Calculated properties

formula & symmetry & case & functional & Seebeck coefficient at 300 K (doping 1e+18 per cm³) [μV/K] & Seebeck coefficient at 300 K (doping 1e+19 per cm³) [μV/K] & Seebeck coefficient at 300 K (doping 1e+20 per cm³) [μV/K] & Seebeck coefficient at 300 K (doping 1e+21 per cm³) [μV/K] \\
\hline
Mg2BN2Br & C2/c & holes & r2SCAN + SOC & 662 & 464 & 270 & 103 \\
KB21H18 & No. 5 & conduction-band electrons & HSE06 + SOC & -686 & -487 & -288 & -77 \\